Computed values

At the r2SCAN+SOC level, AlK2CsO3 (space group #12) shows an energy separation of the spin-split valence bands of 0.00 meV, a valence-band linear Rashba/Dresselhaus spin-splitting coefficient of 0.00 eV Å, a spin splitting ΔCB of 0.00 meV and a conduction band spin splitting parameter αc of 0.00 eV Å.

According to r2SCAN+SOC, C24H40O6 (space group P-1) has an energy separation of the spin-split valence bands of 0.00 meV, a valence-band linear Rashba/Dresselhaus spin-splitting coefficient of 0.00 eV Å, a spin splitting ΔCB of 0.00 meV and a conduction band spin splitting parameter αc of 0.00 eV Å.

According to r2SCAN+SOC, C15H16ClN3O4 (space group #2) has an energy separation of the spin-split valence bands of 0.00 meV, a valence-band linear Rashba/Dresselhaus spin-splitting coefficient of 0.00 eV Å, a spin splitting ΔCB of 0.00 meV and a conduction band spin splitting parameter αc of 0.00 eV Å.

According to r2SCAN+SOC, AlInBeS4 (space group #82) has an energy separation of the spin-split valence bands of 0.00 meV and a spin splitting ΔCB of 0.00 meV.